First-principles data

Calculations on AgNb2Se4 (#58) with PET-MAD corrected by r2SCAN, by classical dynamics yield an Ag diffusion activation energy Ea (pristine crystal, MD with a DFT-corrected MLIP) of 0.20 eV and a log Ag tracer diffusivity (or upper bound) in the defect-free crystal at 600 K of -4.73 log₁₀ of cm²/s.